Q: What does r2SCAN give for AlSI (P2_13)?
A: The unit cell volume is 1568 Å³ and the number of atoms in the cell is 48.

Task: estimate the r2SCAN+U result for MnCr2TcO6 (R3).
Answer: volume of the unit cell (hexagonal axes, Z = 3) 313.2 Å³

Task: estimate the LDA result for CdSiP2 (cadmium silicon phosphide) (P3m1).
Answer: unit cell volume (Z = 1) 83.59 Å³ and volume per atom 20.90 Å³

Q: What does r2SCAN give for ZB indium phosphide?
A: The volume of the unit cell is 205.8 Å³ and the number of atoms in the cell is 8.